Calculated properties

formula & space group & functional & result \\
\hline
B20 CoGe & P213 & r2SCAN & unit cell volume 96.56 Å³; number of formula units Z 4 \\
AsBiY$_{2}$ & P4/nmm & PBEsol & unit cell volume 244.8 Å³; number of atoms in the cell 8 \\
OsPdAs & F-43m & r2SCAN-L & unit cell volume (Z = 4) 195.5 Å³; volume per atom 16.29 Å³ \\
C$_{2}$N$_{2}$Nb$_{3}$Ta$_{5}$ & Pm & PET-OMat-S (machine-learned potential) & unit cell volume (12 atoms) 166.6 Å³ \\
F$_{5}$RbSi & Pna2$_{1}$ & r2SCAN & unit cell volume 400.1 Å³; number of formula units Z 4 \\
Rh2SbTe & P-6m2 & r2SCAN & unit cell volume (Z = 1) 78.20 Å³ \\
Hf2ZrRu9C3 & P-3m1 & PBEsol & unit cell volume 198.0 Å³; number of atoms in the cell 15 \\
KLa$_{2}$O$_{12}$RbSn$_{4}$ & I4/mmm & SevenNet-0 (machine-learned potential) & unit cell volume 557.6 Å³; number of formula units Z 2 \\